Simulation summary

## bismuth dioxide (No. 15), vacant Bi site (Va_Bi), site 4e at 0 0.23 0.25
r²SCAN with HSE06 band edges results
remark: further charges may be stable
number of unpaired electrons per defect of charge +3: 0.00
number of unpaired electrons per defect of charge +2: 1
number of unpaired electrons per defect of charge +1: 0.00
number of unpaired electrons per defect of charge -3: 0.00

## Bi2Se2IBr (No. 6), +0.8% uniaxial strain along [001]
r²SCAN+D4 results
strain energy per atom: 0.205 meV/atom
uniaxial normal stress (compression negative): 0.260 GPa